Computed values

Calculations on half-Heusler YNiSb with r2SCAN yield a phonon free energy F$_{ph}$(50 K) of 28 meV atom⁻¹, a phonon free energy F$_{ph}$(100 K) of 24 meV atom⁻¹, a phonon free energy F$_{ph}$(200 K) of 4 meV atom⁻¹, a phonon free energy F$_{ph}$(298 K) of -26 meV atom⁻¹, a phonon free energy F$_{ph}$(600 K) of -164 meV atom⁻¹ and a phonon free energy F$_{ph}$(1000 K) of -407 meV atom⁻¹.
With r2SCAN, we obtain for tychite (Na$_{6}$Mg$_{2}$(CO$_{3}$)$_{4}$(SO$_{4}$)) a phonon free energy F$_{ph}$(50 K) of 94 meV atom⁻¹, a phonon free energy F$_{ph}$(100 K) of 92 meV atom⁻¹, a phonon free energy F$_{ph}$(200 K) of 84 meV atom⁻¹, a phonon free energy F$_{ph}$(298 K) of 68 meV atom⁻¹, a phonon free energy F$_{ph}$(600 K) of -11 meV atom⁻¹ and a phonon free energy F$_{ph}$(1000 K) of -167 meV atom⁻¹.
With r2SCAN, we obtain for CsAuF6 (space group R-3) a phonon free energy F$_{ph}$(50 K) of 48 meV atom⁻¹, a phonon free energy F$_{ph}$(100 K) of 42 meV atom⁻¹, a phonon free energy F$_{ph}$(200 K) of 22 meV atom⁻¹, a phonon free energy F$_{ph}$(298 K) of -7 meV atom⁻¹, a phonon free energy F$_{ph}$(600 K) of -135 meV atom⁻¹ and a phonon free energy F$_{ph}$(1000 K) of -361 meV atom⁻¹.
Calculations on AgAlSnSe$_{4}$ (silver aluminum tin selenide) (space group I-4) with r2SCAN+rVV10 yield a phonon free energy F$_{ph}$(50 K) of 28 meV atom⁻¹, a phonon free energy F$_{ph}$(100 K) of 22 meV atom⁻¹, a phonon free energy F$_{ph}$(200 K) of -2 meV atom⁻¹, a phonon free energy F$_{ph}$(298 K) of -37 meV atom⁻¹, a phonon free energy F$_{ph}$(600 K) of -187 meV atom⁻¹ and a phonon free energy F$_{ph}$(1000 K) of -446 meV atom⁻¹.